Computed values

| formula | space group | case | method | result |
|---|---|---|---|---|
| B2SeS | P-3m1 | temperature: 300 | Boltzmann equation in r2SCAN+D4 | average lattice thermal conductivity at 300 K from the Boltzmann transport equation with r2SCAN 86.11 W/(m·K); r2SCAN+vdW average phonon linewidth-to-frequency ratio at 300 K 0.2 %; proportion of κ_L due to wave-like phonon tunnelling at 300 K (Boltzmann equation, r2SCAN) 0.00 % |
| Ag6Ge4Si6P12S | I-43m | temperature: 300 | Boltzmann equation in r2SCAN | average lattice thermal conductivity at 300 K from the Boltzmann transport equation with r2SCAN 0.51 W/(m·K); κ_lat along the lowest-conductivity axis (T = 300 K, BTE, r²SCAN) 0.51 W/(m·K); κ_L anisotropy (max/min) at 300 K from the r²SCAN phonon BTE 1.00; mean relative phonon linewidth at 300 K (BTE, r2SCAN) 6.70 %; proportion of κ_L due to wave-like phonon tunnelling at 300 K (Boltzmann equation, r2SCAN) 44.51 % |
| RbSnGe₂As₃ | Pnma | temperature: 300 | Boltzmann equation in r2SCAN | average lattice thermal conductivity at 300 K from the Boltzmann transport equation with r2SCAN 1.61 W/(m·K); κ_lat along the lowest-conductivity axis (T = 300 K, BTE, r²SCAN) 0.33 W/(m·K); κ_L anisotropy (max/min) at 300 K from the r²SCAN phonon BTE 11.67; mean relative phonon linewidth at 300 K (BTE, r2SCAN) 1.29 %; proportion of κ_L due to wave-like phonon tunnelling at 300 K (Boltzmann equation, r2SCAN) 4.56 % |